Computed values

| crystal | space group | theory | width of the energy range where the principal components of Re ε differ in sign [eV] | mean interband ε″ (800–2500 nm) |
|---|---|---|---|---|
| Y$_2$NiRh | P4/mmm | r2SCAN | 0.00 | 26 |
| Mg$_2$Pt$_2$Al | Immm | r2SCAN | 1.13 | 16 |
| BaCaSi4 | Pbam | r2SCAN | 0.00 | 42 |
| La$_3$V$_2$N$_6$ | I4/mmm | r2SCAN | 0.58 | 3.1 |
| Ca$_3$HfPt$_4$ | P4/mmm | r2SCAN | 0.00 | 46 |
| La3Zn | P4/mmm | r2SCAN | 0.00 | 42 |
| H2ICl2 | C2/c | r2SCAN+rVV10 | 1.59 | 0.02 |
| NiRh$_4$ZnIn$_2$ | P4/mmm | r2SCAN | 0.00 | 35 |
| Sc$_3$Pd$_2$Zn | P4/mmm | r2SCAN | 0.00 | 30 |
| Y$_4$Mg$_3$Rh$_2$ | P2/m | r2SCAN | 0.00 | 37 |
| LaPdAg | Pnma | r2SCAN | 0.00 | 36 |
| Mg$_2$BiN | R$\bar{3}$m | r2SCAN | 1.77 | 1.5 |
| La$_2$Ni$_4$ZnSi$_3$ | P$\bar{4}$m2 | r2SCAN | 0.00 | 32 |
| Sc$_3$Au$_2$Sn$_3$ | P$\bar{6}$2m | r2SCAN | 0.00 | 39 |
| CaGaN | P4/nmm | r2SCAN | 0.70 | 8.8 |
| Mg$_5$AgZn$_2$ | I4/mcm | r2SCAN | 0.00 | 91 |
| Ca2Ni2Zn | Immm | r2SCAN | 0.00 | 26 |
| Sc2Zn3Sn3 | Pmmm | r2SCAN | 0.00 | 41 |
| La4AsPSe2 | P2/m | r2SCAN+rVV10 | 0.00 | 1.7 |
| Cu$_5$Ge | C2/m | r2SCAN | 0.00 | 30 |
| ScTi$_2$TaN$_4$ | P2/m | r2SCAN | 0.00 | 21 |
| Ti$_8$FeCu$_3$ | P4/mmm | r2SCAN | 0.00 | 40 |
| Zr$_6$CO$_2$N$_3$ | C2/m | r2SCAN | 0.00 | 52 |
| Ba$_2$Pt$_4$In$_3$Sn | P$\bar{4}$m2 | r2SCAN | 0.00 | 37 |